First-principles data

With DFT (r2SCAN), we obtain for CoGa₃Y₄ in Pmm2, orthorhombic an elastic constant C11 of 81.4 GPa, an elastic constant C12 of 60.8 GPa, an elastic constant C13 of 50.7 GPa, an elastic constant C22 of 118 GPa, an elastic constant C23 of 42.1 GPa and an elastic constant C33 of 109 GPa.
With DFT (r2SCAN), we obtain for CaY₅ in P6̄2m, hexagonal a magnetic moment of 0.00 μB/atom.
Calculations on InVO₄(011) on Ta₃N₅(110) with r2SCAN+rVV10 with HSE06 band edges yield a valence band step from the substrate to the film of -2.53 eV and a conduction band step from the substrate to the film of -0.119 eV.
With r2SCAN+SOC, we obtain for GaAl3P2As2 in R3m a heat of formation of -0.63 eV atom⁻¹.
With DFT (r2SCAN), we obtain for the Al₃Co₄Si(110) surface in P4/mmm, tetragonal (outermost layer Al3Co4Si, subsurface Al3Co4Si) a work function Φ of 4.97 eV.
With r2SCAN+D4, we obtain for Ag₂AuC₆LiNa₂ in C2, monoclinic (remark: doubtful: it includes the strain energy of another functional's geometry) a mixing energy relative to Na₂LiAg₃C₆ and Na₂LiAu₃C₆ in the R32 structure of -1.898 meV atom⁻¹.
Calculations on Ca₂H₆NaTc in Fm3̄m, cubic with r2SCAN shifted to the HSE06 gap yield a static refractive index n(0) of 2.20, a high-frequency dielectric constant ε∞ of 4.86, a real part of the complex refractive index at 589 nm of 2.31, a constringence of 15, a direct optical absorption onset E_onset at 1 μm⁻¹ of 3.47 eV and a calculated E_onset − Eg of 0.42 eV.
Calculations on AlO₅SrTa in C2/c, monoclinic with hybrid DFT (HSE06) yield a heat of formation of -3.16 eV atom⁻¹.
Calculations on interstitial H in PbTi3O7 in P21/m (in the growth that favours it most) with r2SCAN with HSE06 band edges (remark: further charges may be stable) yield a formation energy for EF in the middle of the band gap of 0.41 eV.
With DFT (r2SCAN), we obtain for Hg₂N₇Zr₈ in P3̄m1, trigonal a volume of 13.8 Å³ per atom.
Calculations on a Sn vacancy (V(Sn)) in amorphous SnO₂ (average over sites) with hybrid DFT (HSE06) (remark: this method missed its lab check; a learned potential made the glass; often inside a band) yield a vertical defect level above Ev, charge state -3 to -4 of 3.49 eV and an EC − Et, vertical transition -3 → -4 of -1.19 eV.
With DFT (r2SCAN), we obtain for C₅Hf₃MoV in Cm, monoclinic (with the lattice vectors of Ti₃VMoC₅) a density of states N(E) averaged over approximately EF ± 0.2 eV of 0.258 states/eV per atom.